Computed values

| compound | symmetry | theory | remark | result |
|---|---|---|---|---|
| YCN | C2/m, no. 12 | MACE-MPA-0 (machine-learned potential) | - | unit cell volume 174.2 Å³; number of formula units Z 4 |
| ordered Mg0.75Zn0.25O | P-6m2, no. 187 | HSE06 | - | unit cell volume (8 atoms) 88.80 Å³; volume per atom 11.10 Å³ |
| InAlO3 | R3c, no. 161 | MACE-MPA-0+D3(BJ) (machine-learned potential) | - | unit-cell volume (hexagonal axes) 309.7 Å³; number of formula units Z 6 |
| Tl3OCl | P63/mmc | r²SCAN+rVV10 | - | unit cell volume (10 atoms) 254.4 Å³ |
| ZrFeCo | Imma, no. 74 | SevenNet-l3i5 (machine-learned potential) | - | conventional cell volume (12 atoms) 170.8 Å³ |
| GeMg4O5 | I4/mmm, no. 139 | PBEsol | - | volume of the unit cell (20 atoms) 205.2 Å³ |
| ordered In0.5Ga0.5N | R-3m, no. 166 | PET-MAD-S 1.6 (machine-learned potential) | - | unit cell volume (hexagonal axes) 131.8 Å³; number of atoms in the cell 12 |
| Ti5V | P-62m, no. 189 | r2SCAN | doubtful: a missing or small moment may come from starting with too little spin, or none | unit cell volume 100.0 Å³; number of atoms in the cell 6; volume per atom 16.67 Å³ |
| ScCu4Ga | F-43m, no. 216 | PBEsol | - | conventional cell volume (Z = 4) 321.1 Å³ |
| MgGa5O8 | F-43m, no. 216 | MACE-MPA-0 (machine-learned potential) | - | conventional cell volume (56 atoms) 610.8 Å³ |
| Ti3MoCu3 | R3m, no. 160 | EAM (force field) | - | cell volume V (hexagonal axes, 21 atoms) 326.2 Å³ |
| Ba4Pd2PtO10 | P21/c, no. 14 | r2SCAN | - | unit cell volume (34 atoms) 519.5 Å³ |
| α-Ti2O3 | - | r²SCAN+rVV10 | - | volume of the unit cell (hexagonal axes) 307.5 Å³; number of atoms in the cell 30 |
| calomel (HgCl) | - | r²SCAN+D3(BJ) | - | unit-cell volume (8 atoms) 217.9 Å³ |
| Hf2GeSiO8 | P3m1, no. 156 | MACE-MPA-0 (machine-learned potential) | - | cell volume 290.8 Å³; number of formula units Z 1 |
| RbSbO2 | C2/c, no. 15 | r²SCAN+D3(BJ)-ATM | - | unit cell volume (16 atoms) 327.9 Å³ |
| ZrFePd2 | I4/mmm, no. 139 | PBEsol | - | unit cell volume (8 atoms) 121.2 Å³ |
| EuSiF6 | R-3, no. 148 | r2SCAN | - | cell volume V (hexagonal axes, 24 atoms) 327.4 Å³; volume per atom 13.64 Å³ |
| ZrPtS4 | C2/m, no. 12 | PBE+D3(BJ) | - | unit cell volume 240.9 Å³; number of formula units Z 2; volume per atom 20.08 Å³ |
| CaPd2Ge2 | P4/nmm, no. 129 | r2SCAN | - | unit-cell volume 187.8 Å³; number of atoms in the cell 10; volume per atom 18.78 Å³ |
| Hf3Al2B4 | R32, no. 155 | HSE06 | - | unit cell volume (hexagonal axes) 334.5 Å³; number of atoms in the cell 27 |
| CaYNO | P4/mmm, no. 123 | PBEsol | - | volume of the conventional unit cell 55.88 Å³; number of atoms in the cell 4 |
| Tl4TiS4 | P21/m, no. 11 | r²SCAN+rVV10 | - | conventional cell volume 501.7 Å³; number of formula units Z 2 |
| half-Heusler TaCoSn | - | r2SCAN | - | unit-cell volume 207.4 Å³; number of formula units Z 4; volume per atom 17.28 Å³ |